Computed values

## monoclinic Sn2SrBaS4 (space group P2/m, #10)
DFT-PBEsol results
Debye temperature (elastic): 274.4 K

## TlInS2(0001)/hexagonal MoS2(0001) junction
r2SCAN+rVV10 results
work of separation: 0.22 J/m²
shortest film–substrate distance: 3.44 Å
interface dipole Δ: -0.23 eV

## tetragonal NaRb2OBr (space group P4/mmm, #123)
r2SCAN+rVV10 results
ab-plane hole mass: 1.1 m0

## Ca3AsN (space group Pnma), self-trapped electron
DFT (r2SCAN) results
remark: no self-trapped carrier was found
self-trapping energy: 0.00 eV

## orthorhombic PdCuO2 (space group Pmna, #53), temperature: 300
Boltzmann equation in PET-OMat, on a structure that the potential relaxed and DFT didn't results
mean frequency-normalised phonon linewidth at 300 K from MLIP-based Boltzmann transport: 0.90 %
fractional contribution of the wave-like channel to κph at T = 300 K from the BTE using a machine-learning potential (MLP): 0.00 %
four-phonon scattering fraction for heat-carrying phonons at 300 K (BTE, MLIP): 10.0 %
thermal-conductivity-weighted median phonon mean free path at 300 K from the BTE with a machine-learning interatomic potential: 114.4 nm

## Ni3PdO (space group Pm-3m)
r2SCAN with spin–orbit coupling results
orbital moment μL of Ni for spins parallel to the a axis: 0.045 μB
orbital moment μL of Pd for spins parallel to the a axis: 0.028 μB

## tetragonal GaCu4Ba2Ge3 (space group P-4m2, #115)
DFT (r2SCAN) results
abs. cross section per particle volume (small sphere in water, 400–700 nm): 25 μm²/μm³
abs. cross section per particle volume (small sphere in water, 700–1350 nm): 6.3 μm²/μm³

## monoclinic Sb2STe2 (space group P2/m, #10)
DFT (LDA) results
volume per atom: 28.2 Å³ per atom

## monoclinic Cd5B3O9F (space group Cm, #8)
DFT (r2SCAN) results
calculated smallest direct gap: 2.33 eV

## FeC6H2O4N2·2H2O (space group P-1)
r2SCAN+rVV10 results
average on-site force constant of Fe: 181 N/m
average on-site force constant of C: 810 N/m
average on-site force constant of O: 460 N/m
average on-site force constant of N: 600 N/m
average on-site force constant of H: 241 N/m

## TiSi2C3 (space group Imm2)
hybrid DFT (HSE06) results
electron effective mass: 0.36 m0

## monoclinic Nb2Sr2O7 (space group C2/m, #12), hole transport
r2SCAN with spin–orbit coupling results
Seebeck coefficient α for a doping density of 1e+18/cm³ at 300 K: 620 μV/K
Seebeck coefficient α for a doping density of 1e+19/cm³ at 300 K: 423 μV/K
Seebeck coefficient α for a doping density of 1e+20/cm³ at 300 K: 234 μV/K
Seebeck coefficient α for a doping density of 1e+21/cm³ at 300 K: 104 μV/K

## monoclinic IrCo3Te8 (space group C2/m, #12)
r2SCAN+rVV10 results
resistivity–mean free path product along the worst axis: 31.6 ×10⁻¹⁶ Ω m²

## a-W-N (30 at.% N, balance W)
DFT (r2SCAN) results
remark: a learned potential made the glass; this method failed its lab check
total thermal conductivity κ_tot at T = 300 K: 4.25 W m-1 K-1
ke (T = 300 K): 3.69 W m-1 K-1
phonon thermal conductivity at 300 K: 0.56 W m-1 K-1

## tetragonal AlReSi (space group I4mm, #107), temperature: 300
DFT (r2SCAN) results
κL along c at 300 K (r2SCAN-BTE): 23.01 W m-1 K-1

## rock salt MgS (space group Fm-3m, #225)
an independent-particle absorption spectrum (r2SCAN, shifted to HSE06's gap) results
calculated absorption onset offset E_onset − Eg: 1.08 eV
double refraction for 589 nm light: 0.000
index of refraction at 589 nm: 2.32
experimental value: refractive index = 2.271 (at 589 nm, 298 K)

## cubic ordered Ba0.75Ca0.25Se (space group Pm-3m, #221)
PET-OMAD-S (machine-learned potential) results
aggregate shear-wave velocity VS: 2.176 km/s
Debye temperature (elastic): 224.1 K

## Ca5Si3 deposited on Si(001), with Ga segregated at the interface
DFT (r2SCAN) results
areal energy density of the interface: 0.32 J/m²

## ThO2(111)–Hf(0001) interface
r2SCAN+rVV10 with HSE06 band edges results
Schottky barrier Φn: 1.36 eV

## orthorhombic CrOCl (space group Pmmn, #59), calculated at 300 K
r2SCAN+U+rVV10 results
median group velocity of heat-carrying phonons along the direction of lowest thermal conductivity: 1.6 km/s
median lifetime of the phonons responsible for heat conduction along the hardest heat-flow direction: 60 ps

## hexagonal Sn3IrLa3Ge2 (space group P-62m, #189)
DFT (r2SCAN) results
imaginary part of the dielectric constant due to interband transitions at 3 eV: 16
imaginary part of the dielectric constant due to interband transitions at 5 eV: 8.4

## monoclinic C4H14Br2N2O (space group C2/c, #15)
r2SCAN+rVV10 results
density of states effective mass for electrons: 0.75 m0
NC (300 K): 1.6e+19 per cm³
energy difference between the first and second conduction bands: 0.29 eV
mh*: 4.3 m0
hole density-of-states effective mass: 8.3 m0
valence band effective density of states Nv at 300 K: 5.9e+20 per cm³

## monoclinic MoBa2O3F4 (space group Cc, #9)
DFT (r2SCAN) results
distance to the convex hull: 0.0 meV per atom
atomization energy per atom: 5.54 eV/atom
density: 5.25 g/cm^3

## HfS3 (space group Cmcm)
r2SCAN with spin–orbit coupling results
remark: The undoped crystal's own electrons and holes change the coefficient by 10 μV/K or more up to 10¹⁸ per cm³ at 900 K, and the second set's often at heavier doping and lower temperature too. Those values hang on the gap, and on giving electrons and holes the same relaxation time. r2SCAN usually makes a gap too narrow. HSE06 gives these bands a gap of 1.79 eV
intrinsic Seebeck coefficient at 600 K with DOS scattering: -740 μV/K
intrinsic Seebeck coefficient at 900 K with DOS scattering: -579 μV/K

## cubic ZnCuSc2 (space group Fm-3m, #225)
DFT (r2SCAN) results
mean net atomic charge of Sc from Bader analysis: 1.48 e
mean net atomic charge of Cu from Bader analysis: -1.53 e
mean net atomic charge of Zn from Bader analysis: -1.43 e

## Nb6FeSn2 (space group P-62m)
DFT (r2SCAN) results
Bader volume averaged over Nb sites: 17.0 Å^3
Bader volume averaged over Fe sites: 15.8 Å^3
Bader volume averaged over Sn sites: 23.2 Å^3

## orthorhombic ordered V3Ge0.75Si0.25 (space group Pmmm, #47)
DFT (r2SCAN) results
density of states at the Fermi level: 1.20 per eV per atom

## hexagonal ordered Ga0.5Al0.5Te (space group P63mc, #186)
r2SCAN+rVV10 results
density: 4.74 g/cm^3
signed distance to the hull of all other phases (positive above): 1 meV per atom
atomization energy per atom: 3.38 eV/atom

## rhombohedral MnCaSe2 (space group R-3m, #166)
DFT (r2SCAN) results
electron eff. mass (ab plane): 0.72 m0
electron effective mass along c: 0.68 m0

## Co2S3 (space group R-3c)
DFT (r2SCAN) results
Bader volume averaged over Co sites: 9.1 Å^3
Bader volume averaged over S sites: 17.2 Å^3

## La8Ga2Sb (space group C2/m)
DFT (r2SCAN) results
density of states at the Fermi level: 0.96 per eV per atom

## orthorhombic perovskite YLaO3
hybrid DFT (HSE06) results
calculated smallest direct gap: 6.33 eV
calculated Eg (with SOC): 6.31 eV